Calculations on Cr2S3 (P21/m) (at 300 K) with r²SCAN yield a median free path (heat carriers) of 65 nm, a median speed (heat carriers) of 3.1 km/s and a median lifetime (heat carriers) of 18 ps.

Calculations on AgCuCr<sub>4</sub>Se<sub>8</sub> (silver copper chromium selenide) (F-43m, No. 216) (at 600 K) with r²SCAN yield a median free path (heat carriers) of 37 nm, a median speed (heat carriers) of 1.9 km/s and a median lifetime (heat carriers) of 15 ps.

Calculations on Cu2PdO4 (P-1) (at 300 K) with r²SCAN yield a median free path (heat carriers) of 54 nm, a median speed (heat carriers) of 3.0 km/s and a median lifetime (heat carriers) of 16 ps.

With r²SCAN, we obtain for CrLa<sub>6</sub>Ge<sub>2</sub>S<sub>14</sub> (P1, No. 1) (at 300 K) a median free path (heat carriers) of 52 nm, a median speed (heat carriers) of 2.6 km/s and a median lifetime (heat carriers) of 15 ps.